Calculated properties

formula	space group	system	functional	DOS near E_F (about ±0.2 eV) [states/eV per atom]
SrRuAl2	Cmcm	at the lattice parameters of SrNiAl2	SCAN+rVV10	0.597